First-principles data

γ-copper iodide in F-43m, No. 216 by PET-OMAD-S (machine-learned potential) → conventional cell volume 211.3 Å³, number of atoms in the cell 8
Fe4MnPdPt2Ni8 in Fmm2, No. 42 by PET-OMat-S (machine-learned potential) → conventional cell volume (64 atoms) 781.7 Å³, volume per atom 12.21 Å³
BeAl2Te3Se in P1, No. 1 by r2SCAN+rVV10 → conventional cell volume (Z = 1) 189.2 Å³
alpha-SnS in Pnma by rVV10 → conventional cell volume 207.8 Å³, number of atoms in the cell 8
BaPd5Bi2 in Immm, No. 71 by r2SCAN meta-GGA → conventional cell volume (16 atoms) 352.2 Å³
TiVOs2 in Fm-3m, No. 225 by DFT (PBE) → conventional cell volume 228.2 Å³, number of atoms in the cell 16
Sr2HgNpS5 in Cmc2_1, No. 36 by r2SCAN+rVV10 → conventional cell volume (Z = 4) 881.3 Å³
Fe4Pt in I4/m by r2SCAN meta-GGA → conventional cell volume 126.2 Å³, number of atoms in the cell 10, volume per atom 12.62 Å³
Al3B5N8 in Amm2, No. 38 by PBEsol+D3(BJ) → conventional cell volume (32 atoms) 326.9 Å³
Al2PSb in P3m1 by MACE-MPA-0 (machine-learned potential) → conventional cell volume 99.56 Å³, number of formula units Z 1
Ba2YTaO6 in Fm-3m by PET-MAD-S 1.6 (machine-learned potential) → conventional cell volume 604.8 Å³, number of atoms in the cell 40, volume per atom 15.12 Å³
Co3ZnSn2 in P6/mmm, No. 191 by r2SCAN meta-GGA → conventional cell volume (Z = 1) 99.24 Å³, volume per atom 16.54 Å³
W3NP in I4/mcm, No. 140 by r2SCAN meta-GGA → conventional cell volume 263.3 Å³, number of formula units Z 4, volume per atom 13.16 Å³
In2Ga6As6BiP in Imm2, No. 44 by GFN1-xTB (tight binding) → conventional cell volume 822.3 Å³, number of atoms in the cell 32
MgTiCuZn in F-43m, No. 216 by r2SCAN meta-GGA → conventional cell volume (16 atoms) 240.9 Å³
D022 niobium trialuminide by DFT-LDA → conventional cell volume (Z = 2) 122.9 Å³
Bi6Se2S4Te3 in Cm, No. 8 by rev-vdW-DF2 → conventional cell volume 882.9 Å³, number of atoms in the cell 30
Al2NAs in P3m1, No. 156 by PET-OMAD-S (machine-learned potential) → conventional cell volume 63.78 Å³, number of formula units Z 1
TaReO6 in Fm-3m, No. 225 by r2SCAN meta-GGA → conventional cell volume 445.4 Å³, number of atoms in the cell 32
BaSnTe in P-6m2 by PET-OMat-S (machine-learned potential) → conventional cell volume 110.6 Å³, number of atoms in the cell 3
stannic oxide in P6_222, No. 180 by DFT (PBEsol) → conventional cell volume (Z = 3) 204.3 Å³
K2Au2SnS4 in P-1, No. 2 by r2SCAN+D4 → conventional cell volume 482.8 Å³, number of atoms in the cell 18
CuIn7Nb8F48 in R-3 by r2SCAN meta-GGA → conventional cell volume (hexagonal axes, 192 atoms) 3633 Å³, volume per atom 18.92 Å³
AsBr5Cl6 in P-1 by r2SCAN+rVV10 → conventional cell volume 343.7 Å³, number of atoms in the cell 12
2H-CuFeO2 in P63/mmc by r2SCAN+U → conventional cell volume 91.36 Å³, number of atoms in the cell 8
CdSnS2 in P-4m2, No. 115 by DFT (PBEsol) → conventional cell volume 114.2 Å³, number of atoms in the cell 4, volume per atom 28.55 Å³
tricopper antimonide in Pm-3m, No. 221 by MACE-MPA-0 (machine-learned potential) → conventional cell volume 59.41 Å³, number of atoms in the cell 4
PZT 50/50 in P4mm, No. 99 by DFT (PBEsol) → conventional cell volume 135.4 Å³, number of atoms in the cell 10
Ta2W3Ru2 in R-3m by DFT (PBEsol) → conventional cell volume (hexagonal axes, 21 atoms) 327.4 Å³
Li3Mn4CoNi4Ge4 in P-43m by r2SCAN meta-GGA → conventional cell volume (16 atoms) 195.7 Å³
Ge2Sn3ZnO6 in P4mm, No. 99 by r2SCAN+rVV10 → conventional cell volume 188.0 Å³, number of formula units Z 1, volume per atom 15.67 Å³
ScAlSiO5 in Pnma, No. 62 by r2SCAN meta-GGA → conventional cell volume (32 atoms) 382.4 Å³